Computed values

LiCuAl₂Te₄ (I4̄) by r²SCAN → lowest zone-centre optic mode frequency (negative when imaginary) 57.14 1/cm, average ε∞ 7.030, long-wavelength index of refraction (isotropic average) 2.651, optical anisotropy Δn (ne − no) -0.002
Ca₃Sn (Pm3̄m) by HSE → cell volume per atom 31.7 Å^3/atom
ordered SrSn₀.₅Ge₀.₅Te₂ (P2/m) by r²SCAN with spin–orbit coupling → spin splitting of the valence band 0.00 meV, valence-band spin-splitting coefficient α 0.00 eV Å, conduction-band spin splitting 0.00 meV, spin-splitting coefficient αCB 0.00 eV Å
spinel Sn3N4 (Fd-3m), Fe on Sn's site, site 16d at 0.5 0.5 0.5, in equilibrium with the phases into which the crystal would decompose by r²SCAN with HSE06 band edges (remark: further charges may be stable) → charge-state +1 formation energy (EF at the VB maximum) 0.49 eV, charge-state 0 formation energy (EF at the VB maximum) 1.35 eV, charge-state -1 formation energy (EF at the VB maximum) 3.24 eV
Y₂Zr₃Rh₂ (C2/m) by r²SCAN → Fermi-level DOS projected onto Y 4d orbitals (per eV per Y atom) 1.08, Fermi-level DOS projected onto Zr 4d orbitals (per eV per Zr atom) 1.00, Fermi-level DOS projected onto Rh 4d orbitals (per eV per Rh atom) 0.26
CoMn₂SiO₄ (Cm) by r²SCAN+U and HSE06 (remark: signs depend on the cell's orientation) → piezoelectric constant d11 1.6 pC/N, piezoelectric constant d12 -3.9 pC/N, piezoelectric constant d13 3.9 pC/N, piezoelectric constant d15 7.7 pC/N, piezoelectric constant d24 4.9 pC/N, piezoelectric constant d26 1.6 pC/N
Hf₆IrSn₂ (P6̄2m) by r²SCAN → ħω_p 4.13 eV, √⟨v_F²⟩ 4.70 ×10⁵ m/s, figure of merit ρ0λ 14.0 ×10⁻¹⁶ Ω m², lowest plasma frequency ωp 1.93 eV, ωp,max 6.60 eV, resistivity scaling figure of merit ρλ for the best axis 5.63 ×10⁻¹⁶ Ω m²
ZrSiO4 (I41/amd), interstitial Zr, in the growth that favours it most by r²SCAN with HSE06 band edges → charge-state +4 formation energy (EF at the VB maximum) -8.38 eV, charge-state +3 formation energy (EF at the VB maximum) -5.61 eV, charge-state +2 formation energy (EF at the VB maximum) -1.93 eV, charge-state +1 formation energy (EF at the VB maximum) 2.72 eV, charge-state 0 formation energy (EF at the VB maximum) 7.91 eV, charge-state -1 formation energy (EF at the VB maximum) 13.73 eV
a-In₀.₉₂Zn₀.₀₈O₁.₄₆ by r²SCAN+rVV10 (remark: a learned potential made the glass) → glass-limit thermal conductivity at 300 K from Cahill's formula 0.86 W/(m K), high-temperature amorphous limit of thermal conductivity (Cahill–Pohl) 0.95 W/(m K), longitudinal sound velocity vl 4.85 km s⁻¹, vT 2.39 km s⁻¹
Sc₂MgCo₉ (R3̄m) by r²SCAN → average net Bader charge per Sc atom 1.50 e, average net Bader charge per Mg atom 1.60 e, average net Bader charge per Co atom -0.51 e
Cu₃TiTe₂Se₂ (Cmm2) by r²SCAN → Fermi-level DOS projected onto Cu 3d orbitals (per eV per Cu atom) 0.57, Fermi-level DOS projected onto Ti 3d orbitals (per eV per Ti atom) 0.72, Fermi-level DOS projected onto Te 5s orbitals (per eV per Te atom) 0.004, Fermi-level DOS projected onto Te 5p orbitals (per eV per Te atom) 0.97, Fermi-level DOS projected onto Se 4p orbitals (per eV per Se atom) 0.56
Hg5SeTe4 (Imm2) by r²SCAN0 → calculated smallest valence-to-conduction band gap at the same k-point 0.368 eV
ScFe₄Ru (F4̄3m) by r²SCAN → Sc 3d orbital occupancy per atom 1.9, centre of gravity of the occupied Sc 3d states with respect to the Fermi energy -1.92 eV, Fe 3d orbital occupancy per atom 6.7, centre of gravity of the occupied Fe 3d states with respect to the Fermi energy -2.40 eV, Ru 4d orbital occupancy per atom 7.4, centre of gravity of the occupied Ru 4d states with respect to the Fermi energy -1.99 eV
bismuth pyrotitanate (P4₁2₁2) by r²SCANh, of the electrons alone, at long wavelengths → RI 2.478, optical anisotropy Δn 0.017
K2La2US6 (C2/m) by HSE → calculated electronic band gap 2.81 eV
VCoAs (Pnma) by r²SCAN → Pugh's ratio B/G 1.60, longitudinal elastic wave velocity (vl) 6.29 km s⁻¹, transverse acoustic velocity 3.67 km s⁻¹, average sound velocity 4.07 km s⁻¹, Debye temperature TD 518 K, minimum phonon thermal conductivity 1.4 W/(m K)
Sc₅Co (C2/m) by r²SCAN → total magnetic moment per atom 0.15 μB/atom
a-La₀.₄O₀.₆, Cd incorporated on the La site, ⟨…⟩ over sites by HSE (remark: this method failed its lab check; a learned potential made the glass) → charge-state transition level (0/−) referenced to the VBM 0.94 eV, charge-state transition level (0/−) under the CBM 3.81 eV
MgInAsTe (Pmn2₁) by HSE → calculated electronic band gap 1.52 eV
Zr₅Ni₂Ir (I4/mcm) by r²SCAN → DOS at EF with SOC 1.05 per eV per atom, E_coh with spin-orbit coupling 5.92 eV/atom
a-Hf₀.₉₂Al₀.₀₈OxNy (N/(N+O) = 0.27) by r²SCAN+rVV10 (remark: a learned potential made the glass) → phonon heat capacity Cv(500 K) in the harmonic approximation 0.313 kJ/(kg K), phonon heat capacity Cv(600 K) in the harmonic approximation 0.324 kJ/(kg K)
PbSi4C5 (P3m1) by GGA-PBEsol → cell volume per atom 11.7 Å^3/atom
ordered Mg₀.₅Cd₀.₂₅Hg₀.₂₅Te (I4̄), (001) biaxial strain, ε = +3% by GLLB-SC → hole effective mass (harmonic mean over directions) 0.353 m₀
Sr32Ge8N31Cl (P1) by r²SCANh → cell volume per atom 18.2 Å^3/atom